First-principles data

Within r²SCAN+rVV10 with HSE06 band edges, the Te self-interstitial in tetragonal Cd4 Mg1 Te5 in I4̄m2, tetragonal (in the growth limit that most favours this defect) is found to have an energy of defect formation with the Fermi level at the gap centre of 1.93 eV.
Within TASK, Ga5Al2N5Sb2 in R3m is found to have a density of states within about 0.4 eV of the Fermi energy of 0.112 states/eV per atom.